We ran r²SCAN on SrCa₃Ag [Cm] and found that its formation energy is -0.12 eV/atom.

We ran r2SCAN+rVV10 on CsCd₄Sb₃ [P4/mmm] and found that its nearest neighbours (Cd–Sb) is 2.87 Å and its nearest neighbours (Cs–Sb) is 3.99 Å.

We ran r2SCAN+U on CaVF₄ [C2/c] and found that its energy above hull is 70 meV/atom and its density is 3.63 g/cm³.

We ran r²SCAN on PrDyCrN4 [P21/m] and found that its electrons per atom (filled shells, Pr 5d) is 1.4, its band centre from the valence band top (filled shells, Pr 5d) is -2.52 eV, its electrons per atom (filled shells, Dy 5d) is 1.4, its band centre from the valence band top (filled shells, Dy 5d) is -2.52 eV, its electrons per atom (filled shells, Cr 3d) is 4.1 and its band centre from the valence band top (filled shells, Cr 3d) is -3.58 eV.

When Ag₂CdSiSeS₃ [Cm] is calculated with Boltzmann equation in r2SCAN, the share of the lattice thermal conductivity that is tunnelling between modes at 300 K by the Boltzmann equation in r2SCAN is 23.75 %, the ratio of the best direction's lattice thermal conductivity to the worst's at 300 K by the Boltzmann equation in r2SCAN is 1.30, the lattice thermal conductivity in its worst direction at 300 K by the Boltzmann equation in r2SCAN is 0.45 W/(m K), the mean width of the phonons, as a share of their frequency, at 300 K by the Boltzmann equation in r2SCAN is 6.41 % and the mean lattice thermal conductivity at 300 K by the Boltzmann equation in r2SCAN is 0.53 W/(m K).

We ran r²SCAN on Cs2Pt(CN)4Br2 [C2/c] and found that its electron effective mass is 4.60 m_e.

When CaNiSnO(PO₄)₂ [Pnma] is calculated with r2SCAN+U, the quadrupole coupling size (Ni) is 19.9 MHz, the highest NQR line (Ni) is 10.4 MHz, the field gradient Vzz (Sn) is -15.4 ×10²¹ V/m² and the field gradient's asymmetry (Sn) is 0.23.

We ran r²SCAN on Cu₂SnTe₃ [Imm2] (-0.8% (001) biaxial strain) and found that its longest distance from Te to its first shell of neighbours is 2.860 Å and its strain normal to the (001) plane is 0.947 %.

We ran r2SCAN+rVV10 on La4CBiSb [Cmcm] and found that its field gradient Vzz (Sb) is -6.06 ×10²¹ V/m², its field gradient's asymmetry (Sb) is 0.67, its quadrupole coupling size (Sb) is 79.5 MHz and its highest NQR line (Sb) is 22.2 MHz.

We ran r²SCAN on Pd₈AsTe₂ [C2/m] and found that its absorption of a small sphere in water (400 to 700 nm) is 18 μm²/μm³ and its absorption of a small sphere in water (700 to 1350 nm) is 5.4 μm²/μm³.

We ran r²SCAN on CaGeN₂ [Pna2₁] and found that its switching barrier upper bound is 185 meV/atom, its polar well depth upper bound is 185 meV/atom and its non-polar reference's energy above the crystal is 185 meV/atom.

When SRO(100) [Pnma] on a FeCo(110) [Pm-3m] substrate is calculated with r2SCAN+rVV10, the work of separation is 2.57 J/m², the shortest distance across is 1.92 Å and the contact potential is -0.12 eV.